Computed values

crystal; space group; functional; cell volume (2 atoms) [Å³]
Ta; Im-3m; r²SCAN; 36.13